Task: estimate the DFT (r2SCAN) result for 119Sn Mössbauer spectroscopy of Hf4InSn [Cmmm, no. 65].
Answer: Sn Mössbauer isomer shift with respect to CaSnO3 or SnO2 1.67 mm/s, ΔEQ(Sn) 0.94 mm/s, EFG tensor eigenvalue Vzz for Sn -11.3 ×10²¹ V/m² and asymmetry parameter of the electric field gradient at Sn 0.02